Calculated properties

r²SCAN, intrinsic part, bands filled at 300 K run on Y2PdSb2 (P-4m2, tetragonal) finished: spin Hall conductivity in r2SCAN = 166 ħ/e S/cm, spin Hall conductivity in r2SCAN with the spin along its own flow = 28 ħ/e S/cm